{"formula": "hexagonal BaSe3V", "sg": "P63/mmc", "xc": "PET-OMat-S (machine-learned potential)", "volume of the unit cell (10 atoms) [Å³]": 256.5}
{"formula": "rhombohedral As4B3In2N", "sg": "R3m", "xc": "r2SCAN+rVV10", "volume of the unit cell (hexagonal axes, 30 atoms) [Å³]": 485.1}
{"formula": "tetragonal GeSn2", "sg": "I-4m2", "xc": "r2SCAN+rVV10", "volume of the unit cell [Å³]": 366.0, "number of formula units Z": 4}
{"formula": "trigonal Ag3Hf20Sn12Zn", "sg": "P-31m", "xc": "r²SCAN", "volume of the unit cell (Z = 1) [Å³]": 750.6}
{"formula": "hexagonal MgNiP", "sg": "P63/mmc", "xc": "SevenNet-l3i5 (machine-learned potential)", "volume of the unit cell (Z = 2) [Å³]": 89.85}
{"formula": "Co2Ni3Al2", "sg": "C2/m", "xc": "PET-OMat-S (machine-learned potential)", "volume of the unit cell (Z = 2) [Å³]": 160.4}
{"formula": "hexagonal Se4Ti3", "sg": "P63/m", "xc": "r2SCAN+D4", "volume of the unit cell (14 atoms) [Å³]": 300.0, "volume per atom [Å³]": 21.43}
{"formula": "monoclinic AsPSb2Sc4", "sg": "P2/m", "xc": "PET-OMat-S (machine-learned potential)", "volume of the unit cell [Å³]": 179.6, "number of formula units Z": 1, "volume per atom [Å³]": 22.44}
{"formula": "hexagonal AlNiY", "sg": "P-62m", "xc": "PBE", "volume of the unit cell [Å³]": 164.7, "number of formula units Z": 3, "volume per atom [Å³]": 18.30}
{"formula": "hexagonal Be (beryllium)", "sg": "P63/mmc", "xc": "PBE", "volume of the unit cell (2 atoms) [Å³]": 16.02, "volume per atom [Å³]": 8.011}
{"formula": "tetragonal AlFe3Ga2", "sg": "P4/mmm", "xc": "PET-OMat-S (machine-learned potential)", "volume of the unit cell (6 atoms) [Å³]": 72.26}
{"formula": "monoclinic Cu3S5Ti2Tl", "sg": "P21/m", "xc": "PBEsol", "volume of the unit cell (44 atoms) [Å³]": 732.6}